| formula | space group | system | functional | remark | result | experiment |
|---|---|---|---|---|---|---|
| Li2HCl | No. 166 | +3% (0001) biaxial strain, out-of-plane dimension fixed | GGA-PBEsol | - | hole effective mass (harmonic mean over directions) 0.772 mₑ; strain energy per atom 4.841 meV per atom; mean in-plane stress σ∥ (positive = tensile) 2.477 GPa | - |
| CuAuGa2Se4 | I-4 | - | r²SCAN | - | energy above hull (E_hull) 50 meV per atom; crystal binding energy relative to isolated atoms 3.36 eV atom⁻¹; density 6.42 g cm⁻³; formation energy per atom including spin-orbit coupling -0.468 eV atom⁻¹ | - |
| Ag2MnSnS4 | No. 121 | - | r²SCAN | - | principal component of the electric field gradient at the tin site 1.78 ×10²¹ V/m²; asymmetry parameter η of the Sn EFG tensor 0.05; principal component of the electric field gradient at the sulfur site 12.2 ×10²¹ V/m²; asymmetry parameter η of the S EFG tensor 0.23; absolute value of the nuclear quadrupole coupling constant of sulfur 20.5 MHz; S NQR frequency ν_NQR (highest line) 10.3 MHz | - |
| amorphous La0.63Nb0.37Ox | - | - | r2SCAN+rVV10 | a learned potential made the glass | specific heat capacity in the harmonic approximation at 500 K 0.431 J/(g K); specific heat capacity in the harmonic approximation at 600 K 0.442 J/(g K) | - |
| SrY3Ru | No. 51 | - | r²SCAN | - | E_f -0.19 eV atom⁻¹ | - |
| Y3Rh2Sn3 | No. 63 | - | r²SCAN | - | L* 73; redness (a*) -5; CIELAB yellow-blue coordinate b* 2; colour coordinate C* (CIELAB) 5 | - |
| Mn2Br3Cl | C2/m | - | r2SCAN+U+rVV10 | - | electron effective mass m* 1.80 mₑ | - |
| C6H16Cl2N2O3 | P21 | - | HSE | - | ε_inf 2.56; refractive index (RI) 1.60; linear birefringence 0.053; sub-bandgap reflectance 0.053; electronic polarisability 20.1 Å³ per formula unit | - |
| interface between Sc3FeC4 and GaN(10-10) | - | - | r2SCAN with HSE06 band edges | this method failed its lab check | φBn 1.14 eV; φBp 2.01 eV | - |
| BiHg4S2Cl5 | No. 4 | - | r2SCAN+rVV10 | - | K0 24 GPa | - |
| Hf2Zr3N4 | No. 164 | - | r²SCAN | - | Fermi-level DOS including spin-orbit effects 0.44 per eV per atom; cohesive energy including spin-orbit coupling 7.06 eV atom⁻¹ | - |
| Cd(BH4)2 | No. 102 | - | r²SCAN | - | density 2.26 g cm⁻³ | - |
| AgCuZr2N2S2 | No. 6 | - | r²SCAN | - | shear modulus G 31 GPa; elastic modulus (E) 85 GPa | - |
| TiMn2Ga3 | No. 65 | - | r²SCAN | - | volume per atom 14.7 Å^3/atom | - |
| AuB | P-3m1 | - | MS0 | - | calculated E_gap 0.00 eV | - |
| BaAg2SiSe4 | I-42m | electrons | HSE06 + spin-orbit coupling | - | 600 K Seebeck coefficient when doped to 1e+18 carriers per cubic centimeter -372 μV/K; 600 K Seebeck coefficient when doped to 1e+19 carriers per cubic centimeter -186 μV/K; 600 K Seebeck coefficient when doped to 1e+20 carriers per cubic centimeter -60 μV/K | - |
| LiScPdGe | No. 93 | - | SCAN | doubtful: it includes the strain energy of another functional's geometry | E_f -0.56 eV atom⁻¹ | - |
| amorphous Zr0.31Cu0.27Mo0.26N0.16 | - | - | r²SCAN | a learned potential made the glass; this method failed its lab check | total thermal conductivity λ at T = 600 K 8.51 W/(m·K) | - |
| Ca6Bi2AsP | No. 14 | substitutional Co on the Ca site, 4e position (0.14, 0.04, 0.25), grown under conditions most conducive to this defect | r2SCAN+rVV10 with HSE06 band edges | - | E_form at the VBM (q = +3) 2.07 eV; E_form at the VBM (q = +2) 1.75 eV; E_form at the VBM (q = +1) 1.80 eV; E_form at the VBM (q = 0) 2.04 eV; E_form at the VBM (q = -1) 3.08 eV; E_form at the VBM (q = -2) 5.04 eV | - |
| LuAu4 | I4/mmm | - | HSE | - | E_f -0.48 eV atom⁻¹ | - |
| BaLa2Sc2O7 | No. 136 | - | r²SCAN | - | 11 component of the elastic stiffness tensor in Voigt notation 225 GPa; 12 component of the elastic stiffness tensor in Voigt notation 89.2 GPa; 13 component of the elastic stiffness tensor in Voigt notation 104 GPa; 33 component of the elastic stiffness tensor in Voigt notation 230 GPa; 44 component of the elastic stiffness tensor in Voigt notation 77.9 GPa; 66 component of the elastic stiffness tensor in Voigt notation 78.8 GPa | - |
| Fm-3m CaF2(111) on P21/c La2SiO5(010) | - | - | r2SCAN+rVV10 | - | separation work 0.673 J/m^2; shortest film–substrate distance 2.19 Å; interface dipole barrier -0.0400 eV | - |
| HfRhIr | No. 194 | - | r²SCAN | - | Re(ε) at 633 nm 8.5; imaginary part of the relative permittivity at 633 nm 21 | - |
| YVO4 | I41/amd | - | r2SCAN+rVV10 | - | density 4.28 g cm⁻³; formation energy ΔEcp relative to the most competing phases -192 meV per atom; crystal binding energy relative to isolated atoms 6.78 eV atom⁻¹ | density = 4.22 g/cm³ (298 K) |
| FeIrNi | I4mm | - | LDA | - | net magnetic moment μ 0.87 μB per atom | - |
| Na2Sc2TiS6 | C2/m | - | r²SCAN | - | number of 3d electrons per scandium atom in filled states 1.6; number of 3d electrons per titanium atom in filled states 2.5; number of 3p electrons per sulfur atom in filled states 4.8; normalized first moment of the occupied S 3p projected density of states about the VBM -2.25 eV | - |
| MnMo2F12 | P-1 | - | r2SCAN+U+rVV10 | - | number of 3d electrons per manganese atom in filled states 5.1; normalized first moment of the occupied Mn 3d projected density of states about the VBM -1.75 eV; number of 4d electrons per molybdenum atom in filled states 3.1; normalized first moment of the occupied Mo 4d projected density of states about the VBM -5.48 eV; number of 2p electrons per fluorine atom in filled states 5.5; normalized first moment of the occupied F 2p projected density of states about the VBM -4.51 eV | - |
| Ba2CaCuFe2F14 | C2/c | - | r2SCAN+U | - | net magnetic moment μ 0.45 μB per atom | - |
| MgCoAu2B | No. 123 | - | r²SCAN | - | E_f 0.02 eV atom⁻¹ | - |
| Cs3CeHo2Te6 | No. 12 | - | r2SCAN+rVV10 shifted to the HSE06 gap | - | refractive index at 589 nm normal to the ab plane 2.40; real part of the refractive index at 589 nm with the electric field 38° off the a axis 2.54; refractive index at 589 nm in a direction 38° from the b axis 2.54 | - |
| C5H5FIN | No. 11 | at 1.5 GPa | rVV10 | - | calculated E_gap 1.81 eV | - |
| F-43m ScNiSb(100) on Amm2 BaTiO3(100) | - | - | r2SCAN+rVV10 with HSE06 band edges | - | hole barrier from the film into the substrate 3.37 eV; electron barrier from the substrate into the film 0.22 eV | - |